DFT results

film of HfOs on amorphous Al2O3 by r2SCAN with HSE06 band edges (remark: a learned potential made the glass; doubtful) -> hole barrier 4.525 eV
film of crystalline AuTa on amorphous HfSiO4, with 7 interfacial O atoms per nm² by r2SCAN with HSE06 band edges (remark: a learned potential made the glass; doubtful) -> hole barrier 3.741 eV
film of crystalline AgPt on amorphous ZrO2, with 7 interfacial O atoms per nm² by r2SCAN with HSE06 band edges (remark: a learned potential made the glass; doubtful) -> hole barrier 1.559 eV
film of crystalline Pt3Mo on amorphous Al2O3, with 7 interfacial O atoms per nm² by r2SCAN with HSE06 band edges (remark: a learned potential made the glass; doubtful) -> hole barrier 2.229 eV